DFT results

According to an independent-particle absorption spectrum (r²SCAN, shifted to G0W0's gap), Hf8O15 in P1 has a calculated absorption onset offset E_onset − Eg of 0.08 eV, an optical birefringence at 230 nm of 0.146 and a 230 nm refractive index of 2.30.